Within the Bethe-Salpeter equation (on r²SCAN's bands), PbFCl-type CaHCl is found to have a Bethe-Salpeter binding energy E_b of the first singlet exciton of 0.533 eV, an energy of the first bright exciton relative to the lowest singlet exciton of 0.000 meV, an energy spacing from the lowest singlet exciton (S_1) to the first nondark one of 0.000 meV, a total oscillator strength of the first bright excitonic transition of 0.96 per nm³, an oscillator strength of the first bright exciton along its strongest polarization direction of 2.9 per nm³ and a singlet–triplet exchange splitting of the lowest exciton of 397.9 meV.